Task: estimate the r2SCAN+rVV10 result for tetragonal MgCd2As2 [P42/nmc].
Answer: first-step gravimetric O2 capacity 4.0 %